Calculated properties

Formula; Space group; System; Method; Remark; Result
NbAuAl2; P4/mmm, no. 123; +2% (100) biaxial strain, out-of-plane dimension fixed; r2SCAN; -; "density of states within about 0.2 eV of the Fermi energy 0.310 states/eV per atom; average band velocity magnitude at EF 5.128 10⁵ m/s; energy difference ΔE with respect to the unstrained lattice 13.09 meV atom⁻¹; ⟨σ∥⟩ (tension positive) 6.201 GPa"
KAgC2N2; R-3m, no. 166; -2% axial strain in the [1-100] direction; TASK; doubtful; average electron effective mass 0.99 m₀
ZrTi2C2; R-3m, no. 166; -; r2SCAN; -; formation energy -0.8 eV atom⁻¹
hexagonal GaN; -; P_N–N_i; HSE06; P_N–N_i(+3) has rearranged away from the named sites; "metastable (4+/3+) charge transition level above the VBM 0.15 eV; metastable (4+/3+) charge transition level below the CBM 3.05 eV; metastable (3+/2+) charge transition level above the VBM 1.89 eV; metastable (3+/2+) charge transition level below the CBM 1.31 eV"
TlIn5S6; P2_1/m, no. 11; -; strained cells' stresses (r2SCAN+rVV10); -; longitudinal elastic constant supplied to AMSET 68 GPa
Cs4Ca3PuCl12; Im-3m, no. 229; -; r2SCAN+U; -; formation energy -2.5 eV atom⁻¹
Ta5W4; I4/mmm, no. 139; (109)-oriented surface; r2SCAN; -; γ_surf 3.0 J m-2
C8H6Cl2O2; P-1; -; r2SCAN+rVV10; -; "effective mass of holes at 12° to the bc-plane normal 7.5 m₀; effective mass of holes at 12° to the b-axis 20 m₀"